- MgBeS₂ in Cm, no. 8, hole transport: HSE06 + SOC Seebeck coefficient at 900 K (doping 1e+18 per cm³) 737 μV/K, Seebeck coefficient at 900 K (doping 1e+19 per cm³) 539 μV/K, Seebeck coefficient at 900 K (doping 1e+20 per cm³) 344 μV/K, Seebeck coefficient at 900 K (doping 1e+21 per cm³) 173 μV/K
- In₂TeO₆ in P321, no. 150, hole transport: r²SCAN + SOC (remark: The holes are so heavy that they may hop rather than move in bands, which the calculation assumes) Seebeck coefficient at 900 K (doping 1e+18 per cm³) 871 μV/K, Seebeck coefficient at 900 K (doping 1e+19 per cm³) 672 μV/K, Seebeck coefficient at 900 K (doping 1e+20 per cm³) 474 μV/K, Seebeck coefficient at 900 K (doping 1e+21 per cm³) 275 μV/K
- EuGe2-type SrGe₂, hole transport: r²SCAN + SOC (remark: The undoped crystal's own electrons and holes change the coefficient by 10 μV/K or more up to 10²⁰ per cm³ at 300 K, up to 10²⁰ at 600 K and up to 10²⁰ at 900 K, and the second set's often at heavier doping and lower temperature too. Those values, of which some even have their sign reversed, hang on the overlap, and on giving electrons and holes the same relaxation time. r2SCAN can close a real gap. HSE06 gives these bands no gap) Seebeck coefficient at 900 K (doping 1e+18 per cm³) -41 μV/K, Seebeck coefficient at 900 K (doping 1e+19 per cm³) -40 μV/K, Seebeck coefficient at 900 K (doping 1e+20 per cm³) -29 μV/K, Seebeck coefficient at 900 K (doping 1e+21 per cm³) 31 μV/K
- SrV2F12 in P-4m2, electrons: r²SCAN + SOC (remark: The electrons are so heavy that they may hop rather than move in bands, which the calculation assumes) Seebeck coefficient at 900 K (doping 1e+18 per cm³) -862 μV/K, Seebeck coefficient at 900 K (doping 1e+19 per cm³) -664 μV/K, Seebeck coefficient at 900 K (doping 1e+20 per cm³) -465 μV/K, Seebeck coefficient at 900 K (doping 1e+21 per cm³) -268 μV/K
- Zn2SiS4 in I-42m, holes: HSE06 + SOC Seebeck coefficient at 900 K (doping 1e+18 per cm³) 788 μV/K, Seebeck coefficient at 900 K (doping 1e+19 per cm³) 590 μV/K, Seebeck coefficient at 900 K (doping 1e+20 per cm³) 394 μV/K, Seebeck coefficient at 900 K (doping 1e+21 per cm³) 209 μV/K
- ZnSnAsP in I2₁2₁2₁, no. 24, hole transport: r²SCAN + SOC (remark: The undoped crystal's own electrons and holes change the coefficient by 10 μV/K or more up to 10¹⁸ per cm³ at 900 K, and the second set's often at heavier doping and lower temperature too. Those values hang on the gap, and on giving electrons and holes the same relaxation time. r2SCAN usually makes a gap too narrow. HSE06 gives these bands a gap of 1.13 eV) Seebeck coefficient at 900 K (doping 1e+18 per cm³) 476 μV/K, Seebeck coefficient at 900 K (doping 1e+19 per cm³) 451 μV/K, Seebeck coefficient at 900 K (doping 1e+20 per cm³) 265 μV/K, Seebeck coefficient at 900 K (doping 1e+21 per cm³) 111 μV/K
- BaLa₂O₄ in Cmcm, no. 63, hole transport: r²SCAN + SOC Seebeck coefficient at 900 K (doping 1e+18 per cm³) 818 μV/K, Seebeck coefficient at 900 K (doping 1e+19 per cm³) 619 μV/K, Seebeck coefficient at 900 K (doping 1e+20 per cm³) 421 μV/K, Seebeck coefficient at 900 K (doping 1e+21 per cm³) 222 μV/K
- LuAl3C3 in P63/mmc, holes: r²SCAN + SOC (remark: The undoped crystal's own electrons and holes change the coefficient by 10 μV/K or more up to 10¹⁹ per cm³ at 600 K and up to 10²⁰ at 900 K, and the second set's often at heavier doping and lower temperature too. Those values, of which some even have their sign reversed, hang on the gap, and on giving electrons and holes the same relaxation time. r2SCAN usually makes a gap too narrow. HSE06 gives these bands a gap of 0.70 eV) Seebeck coefficient at 900 K (doping 1e+18 per cm³) -82 μV/K, Seebeck coefficient at 900 K (doping 1e+20 per cm³) 173 μV/K, Seebeck coefficient at 900 K (doping 1e+21 per cm³) 90 μV/K